Simulation summary

When NaCl-type lithium bromide is calculated with r2SCAN+rVV10, the calculated E$_{gap}$ is 5.92 eV. Measurements on it find a band gap of 7.6 eV (rock salt, mostly low-temperature values). We ran r²SCAN on Sc$_{4}$TiAl$_{3}$ in No. 123 and found that its mean imaginary part of the interband dielectric function from 800 to 2500 nm is 25. When BaInSi in No. 194 is calculated with r²SCAN, the principal component of the electric field gradient at the indium site is 1.94 ×10²¹ V/m², the electric field gradient asymmetry η at the indium nucleus is 0.00, the magnitude of C$_{Q}$(In) is 36.2 MHz, the highest pure quadrupole resonance frequency of indium is 6.04 MHz, the principal component of the electric field gradient at the silicon site is -1.15 ×10²¹ V/m² and the electric field gradient asymmetry η at the silicon nucleus is 0.00. We ran r2SCAN+rVV10 on C12H16Cu2N8 in Fdd2 and found that its H 1s PDOS per atom integrated over occupied states is 0.7 and its normalized first moment of the occupied H 1s projected density of states about the VBM is -6.45 eV. We ran HSE06 on F on O's site next to N on O's site in α-Al2O3 in R-3c (remark: F_O–N_O(+4) may not be converged; the host may rearrange around F_O–N_O(+4)) and found that its magnetic moment (q = +4) is 0 μB. We ran r2SCAN+U on Mg$_{2}$VO$_{3}$ in No. 11 and found that its spin-spiral rotation angle per unit length is 507 ° per nm, its modulation period of the spiral spin structure is 7 Å and its departure from collinearity between the closest mutually rotated neighbouring moments in the spiral is 75 °. We ran r²SCAN on the complex formed by a B-on-Si substitution and H in an interstitial position in beta-carborundum and found that its binding energy (B$_\text{Si}$′ + H$_\text{i}^{•}$ → (B$_\text{Si}$–H$_\text{i}$)$^{×}$, positive if bound) is 2.33 eV. When ScRu$_{2}$RhC in No. 123 is calculated with r²SCAN, the imaginary part of the interband dielectric function at 3 eV is 27 and the imaginary part of the interband dielectric function at 5 eV is 9.1. We ran r2SCAN+U on NiSc$_{2}$SnO$_{6}$ in No. 146 and found that its m$_{e}$* is 0.55 m0. When p-type carriers in scheelite lutetium orthoniobate is calculated with HSE06+SOC, the thermopower at 900 K for a doping level of 1e+18 cm⁻³ is 848 uV/K, the thermopower at 900 K for a doping level of 1e+19 cm⁻³ is 650 uV/K, the thermopower at 900 K for a doping level of 1e+20 cm⁻³ is 452 uV/K and the thermopower at 900 K for a doping level of 1e+21 cm⁻³ is 254 uV/K. When a Ge-on-Se substitution in tetradymite-type Sb$_{2}$SeTe$_{2}$ (1 in 7) is calculated with r2SCAN+rVV10, the substitution energy E$_{sub}$ is 1.87 eV. When the complex formed by a Li-on-Al substitution and an Y-on-Al substitution in wurtzite aluminium nitride in No. 186 is calculated with PBE0, the trap level E$_{t}$ − E$_{v}$ (−/2−) is 2.29 eV. When MgPt$_{4}$Al$_{3}$ in No. 51 is calculated with r²SCAN, the CIELAB lightness L* is 81, the CIELAB red-green coordinate a* is 1, the CIELAB yellow-blue coordinate b* is 5 and the chroma (C*$_{ab}$) is 5. When Ba$_{2}$SmRuO$_{6}$ in No. 225 is calculated with r²SCAN, the conduction-band density-of-states effective mass is 1.5 m0, the N$_{C}$ (300 K) is 4.5e+19 per cm³, the ΔE to next CB (same spin) is 0.51 eV, the m$_{h}$ is 2.7 m0, the valence band DOS mass is 3.4 m0 and the effective valence band density of states (300 K) is 1.6e+20 per cm³. When LaSeS in No. 139 is calculated with r²SCAN, the resistivity × MFP, worst axis is 542 ×10⁻¹⁶ Ω m². We ran r2SCAN with the gap of HSE06, with independent particles on Sr$_{8}$Bi$_{10}$O$_{27}$ in No. 148 and found that its imaginary refractive index k of the film at 248 nm is 0.87 and its n (film, λ = 248 nm) is 2.13.